## tetragonal RhMgGe4 [I4/mcm, #140]
r²SCAN results
unscreened plasma energy of the conduction electrons: 3.84 eV
minimum principal-axis bare plasma energy ħω_p,min: 3.12 eV
energy of the lowest plasmon mode: 17.58 eV
solar energy absorption of an opaque layer: 40 %
visible light transmittance of a 10 nm film: 19 %
bandwidth of hyperbolic dispersion: 0.00 eV

## tetragonal NiSr2SbO6 [I4/m, #87]
r2SCAN+U results
mean on-site force constant Φ_ii of Sr: 113 N/m
mean on-site force constant Φ_ii of Ni: 295 N/m
mean on-site force constant Φ_ii of Sb: 526 N/m
mean on-site force constant Φ_ii of O: 172 N/m

## RbTlMoBr6 [P-31c]
HSE results
largest unsigned sphere-projected magnetic moment among molybdenum sites: 2.10 Bohr magnetons
largest unsigned sphere-projected magnetic moment among thallium sites: 0.21 Bohr magnetons

## orthorhombic GaLaOS2 [Pbcm, #57]
r²SCAN results
Δa/a (%) per 1% ΔV/V: 0.28
percent change in lattice parameter b per 1% change in volume: 0.40
axial strain ε_c (%) at a volume strain of 1%: 0.31

## trigonal GaInMgF6 [P312, #149]
r²SCAN results
largest linear electro-optic coefficient: 1.92 pm/V
maximum electro-optic figure of merit n³r: 7.27 pm/V
max. EO figure of merit n³r/ε_r (ε_r parallel to the field): 0.82 pm/V

## magnesite (MgCO3)
HSE results
theoretical minimum direct band gap: 7.77 eV
ρ: 3.00 g/cm³
E_hull (compound itself excluded from the hull): -124 meV per atom
expt.: density = 3.037 g/cm³ (magnesite)

## monoclinic Ga3Ta4Zr2C3 [C2/c, #15]
r²SCAN results
per-atom electron population of the occupied Zr(4d) states: 3.0
occupied Zr 4d band center relative to the Fermi level: -3.02 eV
per-atom electron population of the occupied Ta(5d) states: 3.9
occupied Ta 5d band center relative to the Fermi level: -3.52 eV
per-atom electron population of the occupied Ga(4s) states: 1.1
occupied Ga 4s band center relative to the Fermi level: -6.81 eV

## trigonal BiIn2BaSb [P-3m1, #164]
r2SCAN+rVV10 results
ρ: 6.38 g/cm³
E_hull (compound itself excluded from the hull): 15 meV per atom
cohesive energy (E_coh): 3.16 eV per atom
DOS at the Fermi level: 0.00 per eV per atom

## trigonal Cu2TmDyO4 [P-3m1, #164]
r²SCAN results
energy spacing of the two uppermost valence bands: 0.00 eV

## wurtzite BeO [P63mc], F on O's site, in the growth that favours it most
r2SCAN with HSE06 band edges results
remark: further charges may be stable
formation energy with the Fermi level at midgap: 0.69 eV

## monoclinic Re3Ta [P2/m, #10]
GGA-PBEsol results
lowest q = 0 optical phonon frequency ν_opt (minus sign if imaginary): 92.50 cm^-1

## monoclinic Ta2CrTe6 [C2/m, #12]
r2SCAN+rVV10 results
average Bader charge of Cr: 0.95 e
average Bader charge of Ta: 1.31 e
average Bader charge of Te: -0.60 e

## MAX-phase GaTa2C, (0001) surface, outermost layer Ta, subsurface C
r²SCAN results
work function: 5.0 eV

## Li2Ti6O13 [C2/m], Li on Ti's site, site 4i at 0.23 0 0.77
r2SCAN with HSE06 band edges results
unpaired-spin count for q = +3: 2
unpaired-spin count for q = +1: 0.00
unpaired-spin count for q = 0: 1
unpaired-spin count for q = -1: 0.00
unpaired-spin count for q = -3: 0.00

## monoclinic FePO4·H2O [C2/c, #15], at 600 kelvin
r2SCAN+U results
50% quantile of the κ_L-weighted phonon frequency distribution for a 100 nm grain size: 88 cm^-1
90% quantile of the κ_L-weighted phonon frequency distribution for a 100 nm grain size: 322 cm^-1

## CaYAuTe3 [P21/m]
r2SCAN and r2SCAN+rVV10 results
clamped-ion dielectric permittivity ε(∞): 9.73
lattice contribution to the permittivity ε_latt: 9.62
RI: 3.12
birefringence magnitude: 0.303
below-bandgap Fresnel reflectance: 0.265
α_el: 31.2 Å³ per formula unit

## hexagonal Re (10-10) on a cubic TaC (100) substrate
r2SCAN+rVV10 results
ideal work of separation: 3.61 J/m²
shortest interatomic distance across the interface: 2.17 Å
contact potential difference Φ(Re) − Φ(TaC): 1.22 eV

## tetragonal PaCeN2Te [I4mm, #107]
r2SCAN shifted to the HSE06 gap results
long-wavelength refractive index: 3.00
clamped-ion dielectric permittivity ε(∞): 8.98
double refraction at long wavelengths: 0.082
birefringence at 589 nm: 0.606
lowest photon energy with direct absorption coefficient α_dir ≥ 1 μm⁻¹: 1.77 eV

## monoclinic BeMgSe2 [Cm, #8]
r²SCAN results
remark: signs depend on the cell's orientation
piezoelectric matrix element e31 (stress-charge form): -0.04 C/m2
piezoelectric matrix element e32 (stress-charge form): 0.02 C/m2
piezoelectric matrix element e33 (stress-charge form): -0.02 C/m2
piezoelectric matrix element e35 (stress-charge form): -0.03 C/m2

## orthorhombic GaTb [Cmcm, #63]
r²SCAN results
colour parameter L*: 72
CIELAB red-green coordinate a*: 0.00
b* value: 6
C*_ab: 6

## orthorhombic NiHf3Sb7 [Pnma, #62]
r²SCAN results
compression modulus: 97 GPa

## cubic SnTa [P213, #198]
r²SCAN results
shear modulus μ: 47.3 GPa
E: 129 GPa
Poisson's ratio (μ): 0.36
ρ: 12.5 g/cm³
B: 155 GPa
universal anisotropy index A^U: 0.26

## hexagonal PdBaSb [P-6m2, #187], (10-10) surface, outermost layer half a layer of Ba, subsurface Pd and, on the other side, outermost layer half a layer of Ba, subsurface Sb
r2SCAN+rVV10 results
surface energy γ̄ (mean of top and bottom surfaces): 1.09 J/m²
directionally averaged mean tensile surface stress f: -0.3 N/m

## tetragonal GaCo2Ta2Sb [I-42d, #122]
r²SCAN results
vibrational frequency with the highest IR intensity: 280 cm^-1
intensity of the strongest IR band: 1244 km/mol
total infrared absorption intensity: 3923 km/mol
maximum polar-mode LO frequency ω_LO: 331 cm^-1

## monoclinic W3UCs2O12 [P2/m, #10]
r2SCAN+U results
theoretical energy gap for the semiconducting spin direction: 1.76 eV

## monoclinic TaTeSe [P21/m, #11]
r2SCAN+rVV10 results
real part of the dielectric function at 633 nm: 1.9
imaginary part of the dielectric function at 633 nm: 5.0

## TiNi4Au [F-43m]
MACE-MPA-0 (machine-learned potential) results
G_H: 77.93 GPa
E_VRH: 206.4 GPa
C11: 287.2 GPa
C12: 150.5 GPa
C44: 85.07 GPa
ν_H: 0.325

## cubic IrRuMnHf [F-43m, #216]
r2SCAN + SOC results
orbital moment per Mn atom (M ∥ a): 0.036 Bohr magnetons
orbital moment per Ru atom (M ∥ a): -0.018 Bohr magnetons
orbital moment per Ir atom (M ∥ a): 0.012 Bohr magnetons

## rhombohedral Cu2CeCl6 [R3, #146]
r2SCAN+rVV10 results
gap to the next-higher conduction band: 0.08 eV
m_h: 17 m0
valence-band density-of-states effective mass: 16 m0
effective density of states for holes at room temperature: 1.6e+21 cm⁻³
energy spacing of the two uppermost valence bands: 0.00 eV

## δ-WN
LAK results
mean density of states in a window of roughly ±0.2 eV centred on E_F: 0.493 states/eV per atom
average electron speed at the Fermi level: 7.315 10⁵ m/s

## orthorhombic GaGeI3 [Cmcm, #63]
r2SCAN+rVV10 results
energy spacing of the two uppermost valence bands: 0.26 eV

## tetragonal In (110) on a tetragonal YB4 (001) substrate
r2SCAN+rVV10 results
ideal work of separation: 1.98 J/m²
shortest interatomic distance across the interface: 2.51 Å
contact potential difference Φ(In) − Φ(YB4): 0.79 eV